Computed values

monoclinic Fe₂O(PO₄) (C2/c)
functional: r2SCAN+U
ΔH_f: -2.1 eV per atom

triclinic K₃Fe₂O₃(PO₄) (P1)
functional: GGA-PBE
D_calc: 2.74 g cm⁻³
energy above the convex hull of competing phases: -22 meV/atom
cohesive energy: 4.76 eV per atom

anti-La2O3-type Mg₃Sb₂
functional: GW (G0W0@PBE)
calculated band gap E_g: 0.5 eV
expt.: band gap 0.82 eV (α, 298 K)

monoclinic TlBiCl₄ (P2/c)
functional: r2SCAN+rVV10
static dielectric constant κ: 13

Th(CN2)2 (I4/mmm)
functional: r²SCAN
remark: without LO-TO splitting
highest phonon wavenumber at q = 0 (without LO–TO splitting): 2096 cm^-1

triclinic NiMn₂VO₆ (P1)
functional: r2SCAN+rVV10
D_calc: 5.43 g cm⁻³
energy above the convex hull of competing phases: 17 meV/atom
cohesive energy: 5.50 eV per atom

Cu2IO6 (C2/c)
functional: r2SCAN+rVV10
volume per atom: 11 Å³ per atom

cubic Ti₄C₃N (Pm3̄m)
functional: GGA-PBEsol
compression modulus: 278 GPa

trigonal CdIBr (P3m1)
functional: GGA-PBE
volume per atom: 38 Å³ per atom

rhombohedral Lu₂YFe₃Al₃ (R3̄m)
functional: GGA-PBEsol
D_calc: 7.56 g cm⁻³
total density of states (TDOS) at E_F: 0.68 per eV per atom

orthorhombic LiBaP₇ (Ama2)
functional: HSE06
calculated E_g^dir: 2.33 eV

scheelite RbRuO₄
functional: r²SCAN
ΔH_f: -1.2 eV per atom

half-Heusler TiPtGe, under an applied pressure of 3 GPa
functional: GGA-PBEsol
remark: without LO-TO splitting
highest phonon wavenumber at q = 0 (without LO–TO splitting): 256 cm^-1

HfSSe (P3m1), sheet, 4 layers
functional: PBE+D3(BJ)
cleavage energy E_cl: 0.4 J/m^2

trigonal Co₄Zn (P3m1)
functional: r²SCAN
ΔH_f: 0.0 eV per atom

tetragonal Sr₂VReO₆ (I4/mmm)
functional: r²SCAN
largest atom-resolved magnetic moment: 1.13 μB
magnetization: 0.00 T
absolute DOS spin polarization at E_F: 0.0 %